DFT results

- NbVO5 [Cm]: PET-OMat-S+D3(BJ) (machine-learned potential) unit cell volume (14 atoms) 189.4 Å³
- Co(C10H8N2)(C2O4) [C2, #5]: r2SCAN+rVV10 unit cell volume 655.0 Å³, number of atoms in the cell 54
- CeNiC2 [Amm2, #38]: r2SCAN+D3 unit cell volume (Z = 2) 104.0 Å³
- C6Cl2N2S4 [P21/c, #14]: r2SCAN+D3(BJ)-ATM unit cell volume 471.4 Å³, number of formula units Z 2
- NiSn [P213, #198]: PET-MAD-S 1.6 (machine-learned potential) unit cell volume (Z = 4) 128.0 Å³
- SnSi3C2Ge2 [P3m1, #156]: PET-MAD-S 1.6 (machine-learned potential) unit cell volume 135.1 Å³, number of atoms in the cell 8
- In2GaAlAs4 [R3m]: GFN1-xTB (tight binding) unit cell volume (hexagonal axes, 24 atoms) 589.3 Å³, volume per atom 24.55 Å³
- CuNI [Pnnm]: r2SCAN meta-GGA unit cell volume 298.4 Å³, number of atoms in the cell 12
- CoIr [P63/mmc, #194]: SevenNet-0 (machine-learned potential) (remark: not the ground state) unit cell volume (4 atoms) 50.93 Å³
- RuIrNi3Al5 [P1]: DFT (PBEsol) unit cell volume (Z = 1) 134.1 Å³, volume per atom 13.41 Å³
- AuPd4Sn [Pm, #6]: DFT (PBEsol) unit cell volume (6 atoms) 94.93 Å³
- La3YBi2 [P-4m2, #115]: r2SCAN+rVV10 unit cell volume (Z = 1) 201.4 Å³, volume per atom 33.56 Å³
- YFe [P63/mmc, #194]: vdW-DF3-opt1 unit cell volume 77.58 Å³, number of formula units Z 2
- Cu8Ag3 [C2/m, #12]: DFT (PBEsol) unit cell volume (22 atoms) 282.9 Å³
- Cu4Hf2Te5S [Cm]: MACE-MPA-0 (machine-learned potential) unit cell volume 590.7 Å³, number of atoms in the cell 24
- BaMgTe2 [Cmcm, #63]: PBEsol+D3 unit cell volume (16 atoms) 556.7 Å³